We ran r2SCAN on orthorhombic Y₃MgAu₃In₂ in Amm2, no. 38 and found that its energy above hull is 0.0 meV/atom, its cohesive energy is 4.08 eV/atom, its states at Fermi level is 0.50 per eV per atom, its unenhanced Sommerfeld coefficient is 10.62 mJ/(mol K²), its density is 9.03 g/cm³ and its formation energy with spin-orbit coupling is -0.867 eV/atom. When Ni4GaB in Immm is calculated with r2SCAN, the energy above hull is 60 meV/atom, the cohesive energy is 4.88 eV/atom, the states at Fermi level is 0.58 per eV per atom, the unenhanced Sommerfeld coefficient is 8.16 mJ/(mol K²) and the density is 8.53 g/cm³.